Simulation summary

Mg$_6$PtAg (space group I4/mmm) by PET-OMat-S (machine-learned potential) (remark: without LO-TO splitting) → highest zone-center phonon frequency 271 cm-1